AuIrSe<sub>2</sub> in R-3m, No. 166, n-type conduction by HSE06 with spin–orbit coupling => S (300 K, doping 1e+18 cm⁻³) -516 μV/K, S (300 K, doping 1e+19 cm⁻³) -320 μV/K, S (300 K, doping 1e+20 cm⁻³) -141 μV/K, S (300 K, doping 1e+21 cm⁻³) -40 μV/K
LuCuS2 in P3m1, electrons by HSE06 with spin–orbit coupling => S (300 K, doping 1e+18 cm⁻³) -611 μV/K, S (300 K, doping 1e+19 cm⁻³) -414 μV/K, S (300 K, doping 1e+20 cm⁻³) -226 μV/K, S (300 K, doping 1e+21 cm⁻³) -87 μV/K
K<sub>2</sub>YF<sub>5</sub> in Pnma, No. 62, n-type conduction by HSE06 with spin–orbit coupling => S (300 K, doping 1e+18 cm⁻³) -418 μV/K, S (300 K, doping 1e+19 cm⁻³) -224 μV/K, S (300 K, doping 1e+20 cm⁻³) -69 μV/K
Y(SeO<sub>4</sub>)F in C2/m, No. 12, n-type conduction by r2SCAN with spin–orbit coupling => S (300 K, doping 1e+18 cm⁻³) -508 μV/K, S (300 K, doping 1e+19 cm⁻³) -314 μV/K, S (300 K, doping 1e+20 cm⁻³) -155 μV/K, S (300 K, doping 1e+21 cm⁻³) -71 μV/K